Computed values

| Compound | Symmetry | Theory | Distance to the convex hull [meV atom⁻¹] | E_coh [eV per atom] | Density of states at the Fermi level [per eV per atom] | Bare linear specific-heat coefficient γ_b [mJ/(mol K²)] | Theoretical density [g/cm3] | Formation enthalpy with spin-orbit coupling [eV per atom] |
|---|---|---|---|---|---|---|---|---|
| Cu₄MnPt₄ | I4/mmm, No. 139 | DFT (r2SCAN) | 62 | 4.87 | 0.51 | 10.80 | 14.84 | -0.237 |